| Crystal | Space group | Theory | Volume of the unit cell [Å³] | Number of formula units Z | Volume per atom [Å³] |
|---|---|---|---|---|---|
| Lu-Pd-In compound LuPdIn | #189 | DFT-PBEsol | 182.6 | 3 | 20.29 |
| SiO2 | P6222 | DFT-r2SCAN | 123.0 | 3 | 13.67 |